First-principles data

r2SCAN+rVV10 gives PdVTe4 (Cm) a N(E_F) with SOC of 0.42 per eV per atom. r²SCAN predicts that HfSiSe (P4/nmm) has a N(E_F) with SOC of 0.17 per eV per atom. r²SCAN predicts that Ba6Pt2Ag (R3) has a N(E_F) with SOC of 0.83 per eV per atom. r²SCAN predicts that HfCr2 (Cmcm) has a N(E_F) with SOC of 0.64 per eV per atom and a binding energy per atom relative to free atoms (SOC included) of 4.24 eV/atom. r²SCAN predicts that Dy2Pt9Ge3 (C2/c) has a N(E_F) with SOC of 0.35 per eV per atom. r2SCAN+rVV10 predicts that SrNiSb (P-6m2) has a N(E_F) with SOC of 0.68 per eV per atom. r²SCAN predicts that Y3MgAgAu2Ga2 (Amm2) has a N(E_F) with SOC of 0.52 per eV per atom. r²SCAN gives Y5CuAu4 (P4/mmm) a N(E_F) with SOC of 0.47 per eV per atom.